DFT results

At the r2SCAN level, ZrO₂ [Pnma, No. 62] shows an average net Bader charge per Zr atom of 2.67 e and an average net Bader charge per O atom of -1.34 e.
At the r2SCAN level, Ti2VPt [P42/mmc] shows an average net Bader charge per Ti atom of 1.01 e, an average net Bader charge per V atom of 0.58 e and an average net Bader charge per Pt atom of -2.60 e.
According to r²SCAN+rVV10, C₁₂H₁₄N₄O₆Zn [P1̄, No. 2] has an average net Bader charge per Zn atom of 1.39 e, an average net Bader charge per C atom of 0.67 e, an average net Bader charge per O atom of -1.27 e, an average net Bader charge per N atom of -1.29 e and an average net Bader charge per H atom of 0.24 e.
According to r²SCAN+U, CaPu₂F₁₁ [Ibam, No. 72] has an average net Bader charge per Ca atom of 1.74 e, an average net Bader charge per Pu atom of 2.92 e and an average net Bader charge per F atom of -0.69 e.
At the r2SCAN level, Ti₆RuRh₅ [Immm, No. 71] shows an average net Bader charge per Ti atom of 1.45 e, an average net Bader charge per Ru atom of -1.41 e and an average net Bader charge per Rh atom of -1.45 e.
At the r²SCAN+rVV10 level, Sr₈Bi₄OF₂ [I4/mmm, No. 139] shows an average net Bader charge per Sr atom of 1.43 e, an average net Bader charge per Bi atom of -2.01 e, an average net Bader charge per O atom of -1.55 e and an average net Bader charge per F atom of -0.92 e.
At the r2SCAN level, monoclinic RhBi₂ shows an average net Bader charge per Rh atom of -0.53 e and an average net Bader charge per Bi atom of 0.27 e.
At the r2SCAN level, Sr2Mg6IrPt [Fm-3m] shows an average net Bader charge per Sr atom of 1.28 e, an average net Bader charge per Mg atom of 1.26 e, an average net Bader charge per Ir atom of -5.29 e and an average net Bader charge per Pt atom of -4.82 e.